First-principles data

crystal	symmetry	method	result
trigonal HfZrCl$_6$	No. 149	PBE+D3(BJ)	volume of the unit cell 190.7 Å³; number of formula units Z 1
hexagonal MoCu$_5$	No. 182	DFT (PBE)	unit cell volume 151.9 Å³; number of formula units Z 2; volume per atom 12.66 Å³
Ir7Co	Fm-3m	DFT (PBEsol)	conventional cell volume 436.7 Å³; number of formula units Z 4
tetragonal Sc$_5$P$_4$Se	No. 87	DFT (r2SCAN)	cell volume (Z = 2) 381.4 Å³
Cs2PbGeSb2	Cm	DFT (PBEsol)	unit cell volume (Z = 4) 922.9 Å³
tetragonal SrYO$_2$I	No. 107	DFT (PBEsol)	unit cell volume (Z = 2) 219.2 Å³
CeRu₂Si₂	I4/mmm	DFT (r2SCAN)	unit cell volume 169.3 Å³; number of atoms in the cell 10
tetragonal Na$_2$Ti$_8$Os$_5$Rh$_4$	No. 139	r²SCAN+rVV10	cell volume V 598.5 Å³; number of formula units Z 2
cubic LiAg$_2$Ge	No. 225	PET-MAD-S 1.6 (machine-learned potential)	volume of the unit cell 258.0 Å³; number of formula units Z 4
monoclinic ZrPd$_3$Si$_2$Ge$_2$	No. 6	DFT (r2SCAN)	unit cell volume 132.5 Å³; number of formula units Z 1
6H-SrMnO$_3$	No. 194	DFT (r2SCAN)	volume of the unit cell (Z = 6) 339.6 Å³
Sn2PbSi5	Cmm2	PET-OMAD-S (machine-learned potential)	cell volume 406.3 Å³; number of atoms in the cell 16; volume per atom 25.40 Å³
orthorhombic LaNi$_4$Ge	No. 65	hybrid DFT (HSE06)	unit cell volume 174.3 Å³; number of formula units Z 2
tetragonal Y$_2$Pd$_3$GaAl$_4$	No. 115	DFT (r2SCAN)	volume of the conventional unit cell (Z = 1) 185.0 Å³
hexagonal Ti$_3$Ir$_2$Ga$_3$	No. 189	BEEF-vdW	conventional cell volume (8 atoms) 128.8 Å³
trigonal CsLaNiBr$_6$	No. 149	r²SCAN+U+rVV10	unit cell volume 351.5 Å³; number of atoms in the cell 9
chalcopyrite CuAlTe$_2$	-	DFT (PBE)	cell volume V 449.6 Å³; number of atoms in the cell 16; volume per atom 28.10 Å³
orthorhombic LiGd$_4$CuO$_8$	No. 65	DFT (r2SCAN)	unit cell volume (28 atoms) 354.8 Å³
W₃ReS₄Se₄	P3m1	PBE+D3(BJ)	cell volume V 221.6 Å³; number of atoms in the cell 12; volume per atom 18.47 Å³
orthorhombic TiTeO$_4$	No. 65	MACE-MPA-0 (machine-learned potential)	unit cell volume (Z = 2) 150.7 Å³
PbZnSnTe3	Imm2	DFT (r2SCAN)	unit cell volume (Z = 2) 364.8 Å³; volume per atom 30.40 Å³
rhombohedral Mg$_5$In	No. 155	MACE-MPA-0 (machine-learned potential)	unit cell volume (hexagonal axes) 412.9 Å³; number of formula units Z 3
monoclinic Rb$_2$Li$_2$ThO$_4$	No. 12	DFT (r2SCAN)	cell volume V (18 atoms) 290.3 Å³
rhombohedral SrSnO$_3$	No. 148	DFT (r2SCAN)	unit cell volume (hexagonal axes, Z = 6) 441.3 Å³; volume per atom 14.71 Å³
chalcopyrite AgAlSe$_2$	-	DFT (PBEsol)	unit cell volume (16 atoms) 384.8 Å³; volume per atom 24.05 Å³
tetragonal Rb$_2$MgSiO$_4$	No. 121	MACE-MPA-0 (machine-learned potential)	cell volume 266.1 Å³; number of atoms in the cell 16
triclinic Mg$_2$Cd$_2$Se$_2$TeS	No. 1	AM05	cell volume (8 atoms) 224.2 Å³
RhBi2	P21/c	r²SCAN+rVV10	volume of the unit cell 292.8 Å³; number of formula units Z 4
tetragonal Cd$_5$Se$_4$Te	No. 119	DFT (PBE)	unit cell volume 620.7 Å³; number of formula units Z 2
lithium niobate-type MgTiO$_3$	-	DFT (PBE)	unit cell volume (hexagonal axes) 318.6 Å³; number of atoms in the cell 30
B3 BeTe	-	PET-OMat-S (machine-learned potential)	unit cell volume 182.0 Å³; number of atoms in the cell 8
orthorhombic Rb$_2$Na$_2$SiO$_4$	No. 61	DFT (r2SCAN)	unit-cell volume (Z = 8) 1185 Å³; volume per atom 16.46 Å³